Crystal & Symmetry & Case & Method & Remark & Result \\
\hline
ZnNa$_{2}$GeS$_{4}$ & I-4 & - & r2SCAN & - & electron density of states mass 0.37 m_e; effective density of conduction states at 300 K 5.6e+18 per cm³; distance to the next conduction band 1.12 eV; hole mass 0.92 m_e; hole density of states mass 0.90 m_e; effective density of valence states at 300 K 2.1e+19 per cm³ \\
Ba$_{3}$BO$_{3}$As & P6$_{3}$/mmc & - & r2SCAN & - & electronic permittivity 4.82; ionic permittivity 9.33; refractive index 2.20; birefringence 0.012; reflectance below the gap 0.140; electronic polarisability 24.7 Å³ per formula unit \\
Ag2InBS4 & I-4 & (102) surface, ending in S over Ag2InBS2, from the bulk band edges & HSE06 & - & surface electron affinity 4.19 eV \\
HfVSn4 & I4/mcm & - & r2SCAN & - & quadrupole coupling size (V) 3.06 MHz; highest NQR line (V) 0.656 MHz; field gradient Vzz (Sn) -20.6 ×10²¹ V/m²; field gradient's asymmetry (Sn) 0.21 \\
Cd$_{3}$MgTe$_{4}$ & R3m & - & HSE06 & - & lattice constant a 4.625 Å; lattice constant c 45.23 Å; density 5.184 g/cm³; mean distance to the nearest neighbour 2.824 Å \\
C3H4BrCdN3S & P21/c & - & r²SCAN+rVV10 & - & elastic constant (C11) 26.2 GPa; elastic constant (C12) 13.2 GPa; elastic constant (C13) 13.2 GPa; elastic constant (C22) 28.8 GPa; elastic constant (C23) 12.7 GPa; elastic constant (C33) 16.3 GPa \\
SiBr$_{2}$ & C2/c & - & r²SCAN+rVV10 & - & mean Bader charge (Si) 1.33 e; mean Bader charge (Br) -0.67 e \\
Bi$_{3}$Au$_{11}$ & Immm & - & r2SCAN & - & volume 20.6 Å³/atom \\
TaOBr$_{2}$Cl & C2/m & - & r²SCAN+rVV10 & - & energy above hull 2 meV/atom; cohesive energy 4.89 eV/atom; density 5.27 g/cm³; formation energy with spin-orbit coupling -1.790 eV/atom \\
RhNaCsCl$_{6}$ & P312 & - & r²SCAN+rVV10 & - & volume 32.0 Å³/atom \\
NpLa$_{3}$Sr$_{2}$N$_{6}$ & C2/m & - & r2SCAN & - & field gradient Vzz (Sr) 3.24 ×10²¹ V/m²; field gradient's asymmetry (Sr) 0.66; quadrupole coupling size (Sr) 23.9 MHz; highest NQR line (Sr) 3.84 MHz \\
TaFeCoGa & F-43m & - & r2SCAN & - & shear modulus 110 GPa; Young's modulus 279 GPa; Poisson ratio 0.26; density 11.6 g/cm³; hydrostatic bulk modulus 195 GPa; universal anisotropy index 0.27 \\
AlZn$_{7}$Y$_{2}$ & P-4m2 & - & r2SCAN & metallic, and in good metals electrons carry most of the heat & bulk over shear modulus 2.32; longitudinal sound speed 4.68 km/s; transverse sound speed 2.45 km/s; mean sound speed 2.74 km/s; Debye temperature 312 K; minimum lattice thermal conductivity 0.78 W/(m K) \\
Cu3InTiTe4 & P21/m & - & r²SCAN+rVV10 & - & nearest neighbours (Cu–Cu) 2.55 Å; nearest neighbours (Ti–Te) 2.57 Å; nearest neighbours (Cu–Te) 2.59 Å; nearest neighbours (In–Te) 3.43 Å \\
kotulskite (PdTe) & P6$_{3}$/mmc & - & rSCAN & - & density of states within about 0.2 eV of the Fermi level 0.516 states/eV per atom; mean Fermi velocity 5.803 10⁵ m/s \\
Ni2Co(PO4)2 & P21 & - & r²SCAN+U & - & density 4.31 g/cm³; energy above competing phases 2 meV/atom \\